Calculated properties

cubic SiP2 | revTPSS | unit cell volume: 184.1 Å³ | number of atoms in the cell: 12
Ti2NbCN2 (I4/mmm, no. 139) | r2SCAN | cell volume V (Z = 2): 121.6 Å³